Calculated properties

Formula; Space group; System; Theory; Remark; Result
orthorhombic Ba5Sb2Te; Cmcm, #63; -; r²SCAN+rVV10; -; bulk modulus K 28 GPa
SrCu7O12; Im-3; -; r2SCAN; -; net magnetization 0.00 Bohr magnetons per atom
HfZr5N4; C2/m; -; r2SCAN; -; "C44 70.5 GPa; C55 88.1 GPa; C66 124 GPa; C15 -26.5 GPa; C25 20.3 GPa; C35 22.4 GPa"
Y2ZrSe5; Cmcm; -; HSE06; -; calculated bandgap energy 1.84 eV
tetragonal Ba3O7Ti2; I4/mmm, #139; p-type conduction; HSE06 + SOC; -; "peak thermoelectric power factor per relaxation time at 300 K 32 ×10¹⁰ W/(m K² s); peak thermoelectric power factor per relaxation time at 600 K 45 ×10¹⁰ W/(m K² s); peak thermoelectric power factor per relaxation time at 900 K 54 ×10¹⁰ W/(m K² s)"
Sr2CaTeO6; P21/c; holes; r²SCAN + SOC; The holes are so heavy that they may hop rather than move in bands, which the calculation assumes; "S at carrier concentration 1e+18 cm⁻³ and T = 600 K 870 μV/K; S at carrier concentration 1e+19 cm⁻³ and T = 600 K 671 μV/K; S at carrier concentration 1e+20 cm⁻³ and T = 600 K 473 μV/K; S at carrier concentration 1e+21 cm⁻³ and T = 600 K 276 μV/K"
orthorhombic NaBiO3 (sodium bismuthate); Pnma, #62; -; r²SCAN+rVV10; -; net magnetization 0.00 Bohr magnetons per atom
monoclinic S4Se4TaW3; Cm, #8; As_Se (site 4 of 4), 1 in 8; rVV10; -; electronic DOS in a window of about ±0.4 eV centered on the Fermi energy 0.318 states/eV per atom